Calculations on MnNi4Ge6 (I-42m) with r2SCAN yield a conventional cell volume of 329.7 Å³ and a number of formula units Z of 2.
With PET-OMat-S (machine-learned potential), we obtain for Ga2AlN2P (P3m1) a volume of the conventional unit cell of 84.50 Å³ and a number of atoms in the cell of 6.
Calculations on Mn3Zn11 (Cmmm) with r2SCAN yield a cell volume V (Z = 2) of 388.9 Å³ and a volume per atom of 13.89 Å³.
With PBE, we obtain for fcc Ru a volume of the unit cell of 55.86 Å³ and a number of atoms in the cell of 4.